orthorhombic tellurium(IV) fluoride (P212121) was studied in r2SCAN+rVV10, where its conventional cell volume (Z = 4) equals 283.0 Å³ and its volume per atom equals 14.15 Å³.
Within r2SCAN+D3(BJ), monoclinic Sc4O3Se2S (C2) is found to have a conventional cell volume (20 atoms) of 330.6 Å³.
BiMg3Al5Te9 (P1) was studied in r2SCAN+rVV10, where its conventional cell volume (18 atoms) equals 581.0 Å³ and its volume per atom equals 32.28 Å³.
α-Ta5Si3 (I4/mcm) was studied in GGA-PBEsol, where its conventional cell volume (32 atoms) equals 499.8 Å³ and its volume per atom equals 15.62 Å³.
Within GGA-PBEsol, tetragonal Au3GaBi2 (I4/mmm) is found to have a conventional cell volume of 277.6 Å³, a number of atoms in the cell of 12 and a volume per atom of 23.14 Å³.
Within PET-OMat-S (machine-learned potential), PtNiSi2 (Pmn21) is found to have a conventional cell volume of 110.6 Å³ and a number of formula units Z of 2.
Within MEAM (force field), copper is found to have a conventional cell volume (4 atoms) of 47.17 Å³ and a volume per atom of 11.79 Å³.
Within PET-OMAD-S (machine-learned potential), tetragonal LaY2AlN (P4/mmm) is found to have a conventional cell volume (Z = 1) of 114.0 Å³.
Within GGA-PBE, hexagonal Re2N (P63/mmc) is found to have a conventional cell volume (Z = 2) of 69.79 Å³.
Within r²SCAN, MnCu4S5 (I-4) is found to have a conventional cell volume (20 atoms) of 355.5 Å³.
Pt6GaSn (Fm-3m) was studied in OFR2, where its conventional cell volume (32 atoms) equals 494.8 Å³.
Hg2Zn3S3Te2 (Cm) was studied in r²SCAN, where its conventional cell volume equals 510.7 Å³, its number of atoms in the cell equals 20 and its volume per atom equals 25.54 Å³.